Calculated properties

crystal; space group; case; method; electron effective mass m* [m0]
Ni2BrCl3; P-1; P-1 order with 50% unlike pairs; r2SCAN; 1.09
cesium silver magnesium sulfide CsAgMgS2; Cmme; -; r2SCAN+rVV10; 0.46
calcium lanthanum hydride CaLa2H8; Immm; -; r2SCAN; 0.86
C5FeO5; C2/c; -2.4% (100) biaxial strain; r2SCAN+rVV10; 3.53
Ag2GeS3; Cc; +3% (001) biaxial strain; rMGGAC; 0.21
Bi5SbSe3Te6; Cm; -; HSE12; 0.13
C2H8MnN2O4Te2; P2_1/c; at 8 GPa; r2SCAN+rVV10; 0.61
AgAlSeTe; I2_12_12_1; -; LDA; 0.11
Li2CdSTe; P3m1; -; WC; 0.16
potassium cerium neptunium telluride K2CeNpTe4; P2/m; -; r2SCAN+rVV10; 24.00
cesium potassium silver antimonide CsK3Ag2Sb2; Pm; -; r2SCAN+rVV10; 0.37
C14H15Cl2NS; P-1; -; r2SCAN+rVV10; 5.10
RbS5SiTa; P-1; -; r2SCAN+rVV10; 0.43
tin(II) phenylphosphonate; Cc; -; r2SCAN+rVV10; 2.50
cesium hexachloroniobate(V); C2/c; -; r2SCAN+rVV10; 5.30
Al2As3In4P3; P3m1; -; LDA; 0.05
magnesite (MgCO3); R-3c; -; r2SCAN; 1.30
GdO4Sb; I4_1/a; -; HSE06; 0.41
rubidium lithium copper chloride Rb2LiCuCl4; Fddd; -; r2SCAN+rVV10; 0.42
chalcopyrite ZnGeP2; I-42d; -1.5% biaxial strain in the (110) plane; r2SCAN; 0.38
C20H16Br2; P-1; at 3 GPa; LDA; 1.40
RbLiHgTe2; I-4m2; -; HSE06; 0.15
Al17N3O21; P1; -; r2SCAN; 0.40
Ge2MgMnO6; P2_1/c; -; r2SCAN+U; 0.39
barium vanadium oxide BaV2O5; Pmmn; -; r2SCAN+U; 3.10
intermetallic Rb2K3InPb8; R-3m; -; r2SCAN; 0.24
lanthanum selenide La10Se19; P4_2/n; -; r2SCAN+rVV10; 0.44
cesium tin fluoride Cs3SnF7; P4/mbm; -; r2SCAN; 0.68
Mo2Se3Te; P2/m; -; r2SCAN+D3(BJ); 0.60
rubidium thallium indium bromide Rb2Tl3InBr6; C2/m; -; r2SCAN+rVV10; 0.45
lutetium yttrium aluminum oxide Lu2YAlO6; R-3; keeping the La2YAlO6 lattice; MS2; 0.43
double perovskite Ba2ILiO6; -; -; r2SCAN; 0.64